PdRh2Sc3 (space group P4/mmm) by DFT-r2SCAN → interband ε2 (0.5 eV) 103, interband ε2 (0.75 eV) 49, interband ε2 (1 eV) 21, interband ε2 (1.25 eV) 15, interband ε2 (1.5 eV) 13, interband ε2 (2 eV) 9.1
BiNb (space group Pmma) by r2SCAN+rVV10 → mean interband ε2 from 800 to 2500 nm 30
Al2Pt4ZrHf (space group P-6m2) by DFT-r2SCAN → unscreened plasma energy of free electrons 4.20 eV, least unscreened plasma energy over polarisations 2.76 eV, lowest plasmon 14.29 eV, sunlight absorbed by an opaque piece 53 %, daylight through a 10 nm film 37 %, width of hyperbolic range 0.18 eV
Cu2YCeO2Te2 (space group P4mm) by DFT-r2SCAN → electrons per atom (filled shells, Ce 5d) 1.3, band centre from the valence band top (filled shells, Ce 5d) -5.01 eV, electrons per atom (filled shells, Ce 4f) 1.2, band centre from the valence band top (filled shells, Ce 4f) -0.47 eV, electrons per atom (filled shells, Y 4d) 1.3, band centre from the valence band top (filled shells, Y 4d) -5.05 eV